Simulation summary

Q: What does HSE06, with the vacuum from r2SCAN+rVV10 give for the (0001) surface of Li2HfI6 [R-3]?
A: The surface ionization energy (HSE06) is 6.59 eV and the depth of the HSE06 conduction band edge below the vacuum level at the most stable surface is 3.72 eV.

Task: estimate the HSE06, as a correction to r2SCAN result for the La2Si2O7 (10-1) surface [P21/c] (against: SiC).
Answer: surface ionization energy (HSE06) 8.09 eV and E_vac − EC (HSE06) 1.62 eV